DFT results

We ran r2SCAN on K2H4CoS2O10 [P-1, No. 2] and found that its conventional cell volume is 217.9 Å³, its number of formula units Z is 1 and its volume per atom is 11.47 Å³.
We ran r2SCAN on La6Tl3In [Pmm2, No. 25] and found that its conventional cell volume (10 atoms) is 329.8 Å³ and its volume per atom is 32.98 Å³.
When AlSc4Zr [P4/mmm, No. 123] is calculated with r2SCAN, the conventional cell volume is 136.6 Å³ and the number of formula units Z is 1.
When Hg3Mg3Se5S [P31m, No. 157] is calculated with PBEsol, the conventional cell volume (12 atoms) is 323.5 Å³.
We ran r2SCAN on La6Pd7Bi6 [C222, No. 21] and found that its conventional cell volume (38 atoms) is 1011 Å³ and its volume per atom is 26.60 Å³.
We ran PET-MAD-S 1.6+D3(BJ) (machine-learned potential) on ordered AlTe0.25S0.75 [Cm, No. 8] and found that its conventional cell volume is 388.0 Å³ and its number of atoms in the cell is 16.
When SbGa2NAs2 [Imm2, No. 44] is calculated with PBEsol, the conventional cell volume is 247.3 Å³ and the number of formula units Z is 2.
When Mo2N [I41/amd] is calculated with PET-OMat-S (machine-learned potential), the conventional cell volume is 144.6 Å³ and the number of atoms in the cell is 12.
We ran r2SCAN on Ti3Mn3FePd9 [P-3m1, No. 164] and found that its conventional cell volume is 236.0 Å³ and its number of atoms in the cell is 16.
When LiCuInGaTe4 [I-4, No. 82] is calculated with GAM, the conventional cell volume (Z = 2) is 526.7 Å³.
When Ca3AuO [Pm-3m, No. 221] is calculated with r2SCAN, the conventional cell volume (Z = 1) is 106.6 Å³ and the volume per atom is 21.33 Å³.
We ran HSE06 on NaAlPb2O6 [R3, No. 146] and found that its conventional cell volume (hexagonal axes) is 363.7 Å³, its number of formula units Z is 3 and its volume per atom is 12.12 Å³.